According to SevenNet-l3i5 (machine-learned potential), MgO [Fm-3m] (+4.5% shear strain between [001] and [110]) has a strain energy per atom of 7.090 meV per atom and a shear stress σs of 5.285 GPa.

At the r2SCAN level, TlLiO2 [No. 166] shows a formation enthalpy of -1.2 eV per atom.

According to PET-OMat-S (machine-learned potential), Mn4CaBa3O12 [No. 164] (remark: not the ground state) has a softest optical mode frequency at q = 0 (negative if unstable) of -202.8 cm^-1.

At the the RPA on the volume (on PBEsol's orbitals) level, In2CuLiSe4 [No. 82] shows a RPA equilibrium volume of 24.97 Å³ per atom.

At the PBE level, MnTa [No. 221] shows a calculated density of 13.67 g/cm3, an energy above the lowest-energy combination of other phases of -80 meV per atom, an E_coh per atom of 6.27 eV per atom and a DOS at the Fermi level of 0.25 per eV per atom.

According to PBE, ZnYCsTe3 [No. 63] has a calculated density of 4.93 g/cm3, an energy above the lowest-energy combination of other phases of -24 meV per atom and an E_coh per atom of 3.33 eV per atom. As measured, ZnYCsTe3 (Cmcm) has a density of 5.229 g/cm³ (orthorhombic, 153 K, X-ray density).

At the r2SCAN level, delta′-Al3Li shows a formation enthalpy of -0.1 eV per atom.

At the HSE06 level, KBiO2 [C2/c] shows a calculated electronic band gap of 2.7 eV.